{"formula": "Zn4HgO5", "sg": "I4/m, #87", "xc": "AM05", "cell volume V [Å³]": 215.1, "number of formula units Z": 2}
{"formula": "EuBi2O4", "sg": "C2/m", "xc": "r2SCAN+rVV10", "cell volume V (Z = 4) [Å³]": 500.6}
{"formula": "HfZr4In", "sg": "P4/mmm, #123", "xc": "rMS-RPBEl", "unit-cell volume (6 atoms) [Å³]": 136.6, "volume per atom [Å³]": 22.76}
{"formula": "SnC7", "sg": "P-43m, #215", "xc": "MACE-MPA-0 (machine-learned potential)", "cell volume [Å³]": 61.49, "number of atoms in the cell": 8, "volume per atom [Å³]": 7.686}
{"formula": "BeSiP2", "sg": "Pna21, #33", "xc": "hybrid DFT (HSE06)", "unit cell volume (Z = 4) [Å³]": 265.4}
{"formula": "FeNi15Ge4", "sg": "P4/mmm, #123", "xc": "DFT (r2SCAN)", "volume of the conventional unit cell (20 atoms) [Å³]": 220.0}
{"formula": "tetragonal silver thiogallate", "xc": "SevenNet-l3i5 (machine-learned potential)", "unit cell volume [Å³]": 355.1, "number of atoms in the cell": 16, "volume per atom [Å³]": 22.19}
{"formula": "Ti2GaGe3", "sg": "Amm2, #38", "xc": "DFT (r2SCAN)", "volume of the conventional unit cell (12 atoms) [Å³]": 190.4}
{"formula": "Ta3AlC2", "sg": "P63/mmc", "xc": "PET-OMAD-S (machine-learned potential)", "conventional cell volume (Z = 2) [Å³]": 156.9}
{"formula": "TiTaGe", "sg": "I4/mmm, #139", "xc": "SOGGA11", "cell volume V (12 atoms) [Å³]": 213.8}
{"formula": "Cd4As2Br3", "sg": "Pa-3", "xc": "vdW-DF3-opt2", "unit-cell volume (Z = 8) [Å³]": 2041}
{"formula": "Ag2Ga2S3Te", "sg": "C2", "xc": "hybrid DFT (HSE06)", "conventional cell volume [Å³]": 381.0, "number of formula units Z": 2, "volume per atom [Å³]": 23.81}
{"formula": "TaFeSi", "sg": "Pnma, #62", "xc": "DFT (r2SCAN)", "conventional cell volume (Z = 4) [Å³]": 163.6}
{"formula": "FeBe5", "sg": "F-43m, #216", "xc": "DFT (r2SCAN)", "unit-cell volume (Z = 4) [Å³]": 202.3}
{"formula": "Ti2GeN", "sg": "P63/mmc, #194", "xc": "DFT (r2SCAN)", "unit cell volume (8 atoms) [Å³]": 101.9}
{"formula": "Pt3Pd2", "sg": "R-3m, #166", "xc": "MACE-MPA-0 (machine-learned potential)", "unit cell volume (hexagonal axes, 15 atoms) [Å³]": 232.7}
{"formula": "Co3Sn3Ge3IrTe6", "sg": "R-3, #148", "xc": "DFT (r2SCAN)", "volume of the unit cell (hexagonal axes, Z = 6) [Å³]": 2196, "volume per atom [Å³]": 22.87}
{"formula": "Sb2S5 (antimony(V) sulfide)", "sg": "Fdd2, #43", "xc": "DFT (PBEsol)", "volume of the conventional unit cell (56 atoms) [Å³]": 2021, "volume per atom [Å³]": 36.09}
{"formula": "ilmenite-type zinc metatitanate", "sg": "R-3, #148", "xc": "DFT (PBEsol)", "cell volume (hexagonal axes) [Å³]": 307.9, "number of atoms in the cell": 30, "volume per atom [Å³]": 10.26}
{"formula": "ordered V2In0.5Al0.5N", "sg": "P-6m2, #187", "xc": "DFT (r2SCAN)", "conventional cell volume (8 atoms) [Å³]": 99.68}
{"formula": "Cu2SiTe3", "sg": "Imm2", "xc": "MS-B86bl", "cell volume [Å³]": 311.0, "number of atoms in the cell": 12}
{"formula": "Li3CuF6", "sg": "Ia-3, #206", "xc": "r2SCAN+U", "volume of the conventional unit cell [Å³]": 790.4, "number of formula units Z": 8}
{"formula": "VMo4B15", "sg": "P-6m2", "xc": "DFT (PBE)", "cell volume V [Å³]": 168.2, "number of formula units Z": 1}
{"formula": "Pb2Cd", "sg": "I4/mmm, #139", "xc": "DFT (PBEsol)", "conventional cell volume (Z = 2) [Å³]": 163.8}